Simulation summary

compound  lab value  theory  remark  result
β-Mo2N(001)/tetragonal SrHBr(001)  -  r2SCAN+rVV10  this method failed a lab check: work of separation  W_sep 0.59 J m-2
hexagonal Ta4AlC3(0001)/cubic RhSi(110)  -  r2SCAN+rVV10  -  W_sep 4.03 J m-2; minimum interfacial distance 2.46 angstrom; work function of the film minus that of the substrate -0.221 eV
Ag(001) on W2B(101) (CuAl2 structure)  -  r2SCAN+rVV10  -  W_sep 2.98 J m-2; interfacial work of adhesion (bounded above by 2γ of the metal) 2.59 J m-2; equilibrium contact angle 0 degrees; equilibrium interface separation d_eq 2.08 angstrom
TiN(001)/Sr-ended orthorhombic perovskite-structured SrHfO3(101)  -  r2SCAN+rVV10  this method failed a lab check: a work of adhesion's change between two substrates  W_sep 1.03 J m-2; interfacial work of adhesion (bounded above by 2γ of the metal) 1.03 J m-2; equilibrium contact angle 115 degrees
orthorhombic Y4C5(010)/tetragonal ZrH2(101), fit 2  -  r2SCAN+rVV10  -  W_sep 2.14 J m-2; minimum interfacial distance 2.07 angstrom; work function of the film minus that of the substrate -1.25 eV
BL SbAsO4  -  r2SCAN+rVV10  -  work of separation W_sep 0.435 J m-2; interlayer shear force constant per unit area 37.8 GPa/nm; interlayer gap between outermost atomic planes 1.938 angstrom
cubic LaSb(100)/chalcopyrite MgGeP2(110)  -  r2SCAN+rVV10  this method failed a lab check: work of separation  W_sep 0.818 J m-2
WC-type MoP(10-10)/wurtz-stannite Cu2CdSiS4(010), fit 3  -  r2SCAN+rVV10  this method failed a lab check: work of separation  W_sep 0.638 J m-2
Sb(0001) on AlF3(01−12) (rhombohedral trifluoride structure)  -  r2SCAN+rVV10  this method failed a lab check: a work of adhesion's change between two substrates  W_sep 0.21 J m-2; interfacial work of adhesion (bounded above by 2γ of the metal) 0.21 J m-2; equilibrium contact angle 107 degrees
Ni(001) on Al2O3(11−20) (corundum structure)  Ni on Al2O3 (α): work of adhesion 0.645 J/m² (solid metal, hydrogen atmosphere, high temperature, contact angle)  r2SCAN+rVV10  this method failed a lab check: a work of adhesion's change between two substrates  W_sep 1.77 J m-2; interfacial work of adhesion (bounded above by 2γ of the metal) 1.77 J m-2; equilibrium contact angle 113 degrees
cubic Nb3Pt(100)/anti-PbCl2-type Cs2S(100)  -  r2SCAN+rVV10  this method failed a lab check: work of separation  W_sep 0.944 J m-2
hexagonal LiO(10-10)/orthorhombic LaOS(110)  -  r2SCAN+rVV10  -  W_sep 1.02 J m-2; minimum interfacial distance 1.88 angstrom; interfacial dipole -2.11 eV
P-3m1 SrZn2As2(10-11) on I-42d AgAlSe2(110)  -  r2SCAN+rVV10  -  W_sep 0.551 J m-2; minimum interfacial distance 2.53 angstrom; interfacial dipole -1.29 eV
rhombohedral Ni3S2(10-11)/cubic LaN(100)  -  r2SCAN+rVV10  this method failed a lab check: work of separation  W_sep 1.31 J m-2
hexagonal WS2(0001)/orthorhombic BaPbO3(110)  -  r2SCAN+rVV10  -  W_sep 0.30 J m-2; minimum interfacial distance 3.19 angstrom; interfacial dipole 0.30 eV
cubic KBr(100)/pyroxene-type BiGaO3(100)  -  r2SCAN+rVV10  -  W_sep 0.420 J m-2; minimum interfacial distance 2.58 angstrom; interfacial dipole -0.0283 eV
Ag(111)/orthorhombic perovskite-structured YAlO3(001)  -  r2SCAN+rVV10  this method failed a lab check: a work of adhesion's change between two substrates  W_sep 0.87 J m-2; interfacial work of adhesion (bounded above by 2γ of the metal) 0.87 J m-2; equilibrium contact angle 107 degrees
Pbcn MgNb2O6(100) on Pnna SnWO4(010)  -  r2SCAN+rVV10  -  W_sep 1.61 J m-2; minimum interfacial distance 2.01 angstrom; interfacial dipole -1.32 eV
orthorhombic Pd3B(010)/CdSb-type ZnAs(001), fit 2  -  r2SCAN+rVV10  this method failed a lab check: work of separation  W_sep 1.97 J m-2
cubic ScPt3(100)/bcc V(100)  -  r2SCAN+rVV10  -  W_sep 5.40 J m-2; minimum interfacial distance 2.45 angstrom; work function of the film minus that of the substrate 1.42 eV
I41/amd Sn(110) on Fm-3m NbC(100)  -  r2SCAN+rVV10  -  W_sep 1.06 J m-2; minimum interfacial distance 2.38 angstrom; work function of the film minus that of the substrate 0.794 eV
BL TiTeS  -  r2SCAN+rVV10  this method failed a lab check: work of separation  work of separation W_sep 0.314 J m-2
orthorhombic NiGe(011)/γ′-Cu3Al(100)  -  r2SCAN+rVV10  -  W_sep 2.36 J m-2; minimum interfacial distance 2.29 angstrom; work function of the film minus that of the substrate -0.0841 eV
cubic TaN(100)/hexagonal Ti2InN(0001)  -  r2SCAN+rVV10  -  W_sep 4.17 J m-2; minimum interfacial distance 1.97 angstrom; work function of the film minus that of the substrate -1.81 eV
cubic CaSe(100)/tetragonal InGaAs2(100) [zincblende (110)], fit 2  -  r2SCAN+rVV10  -  W_sep 0.344 J m-2; minimum interfacial distance 2.91 angstrom; interfacial dipole -0.705 eV
cubic InP(111)B/rhombohedral Sb2Te3(0001)  -  r2SCAN+rVV10  -  W_sep 0.393 J m-2; minimum interfacial distance 3.23 angstrom; interfacial dipole 0.310 eV
cubic AlP(110)/orthorhombic Sn2S3(101)  -  r2SCAN+rVV10  -  W_sep 0.27 J m-2; minimum interfacial distance 2.83 angstrom; interfacial dipole 0.66 eV
tetragonal AlInAs2(112) [zincblende (110)]/tetragonal AgInS2(110), fit 3  -  r2SCAN+rVV10  -  W_sep 1.39 J m-2; minimum distance across the interface 2.27 angstrom; interfacial dipole -0.27 eV
cubic La2O3(110)/mullite-type Bi2Al4O9(100)  -  r2SCAN+rVV10  -  W_sep 1.06 J m-2; minimum interfacial distance 2.17 angstrom; interfacial dipole -0.57 eV
orthorhombic Sc2S3(001)/orthorhombic GeS(001)  -  r2SCAN+rVV10  -  W_sep 0.409 J m-2; minimum interfacial distance 2.87 angstrom; interfacial dipole 0.0564 eV
Pnma YScO3(001) on P-4m2 AlInAs2(100) [zincblende (110)]  -  r2SCAN+rVV10  -  W_sep 1.95 J m-2; minimum interfacial distance 1.79 angstrom; interfacial dipole -2.14 eV
tetragonal SrNb4O6(001)/cubic CaS(100)  -  r2SCAN+rVV10  this method failed a lab check: work of separation  W_sep 1.54 J m-2